First-principles data

1. strontium magnesium fluoride [I41/a, No. 88]: HSE06 calculated band gap 9.1 eV
2. Fe1 Sn4 [P4/mcc, No. 124]: HSE03 calculated band gap 0.0 eV
3. O6 Pt3 Zn1 [Cmmm, No. 65]: HSE06 calculated band gap 1.2 eV
4. MoSe0.733Te1.267 [P63/mmc, No. 194], randomly substituted solid solution: HSE06 calculated band gap 1.3 eV
5. Zn4Se3Te [Pmm2], +3.6% shear strain between [100] and [001]: r²SCAN+rVV10 calculated band gap 1.6 eV
6. Fr2ICl [R-3m]: HSE06 calculated band gap 4.6 eV
7. In2 Nb1 O8 Ta1 [P2, No. 3], biaxial ε∥ = -0.75%, (010) plane: vdW-DF2 calculated band gap 3.4 eV
8. F2 Fr1 K1 [R-3m, No. 166], biaxial ε∥ = -3.6%, (0001) plane: CAM-B3LYP calculated band gap 10.1 eV
9. magnesia [P3m1, No. 156]: WC calculated band gap 3.5 eV [experiment: MgO (Fm-3m): band gap = 7.77 eV]
10. potassium aurate [P21/c, No. 14]: r2SCAN calculated band gap 1.2 eV
11. Cs3 Nb2 S11 [C2/c, No. 15]: DSH calculated band gap 3.3 eV
12. K2NiF4-type Ca2SiO4 [I4/mmm], at 16 GPa: DSH calculated band gap 7.8 eV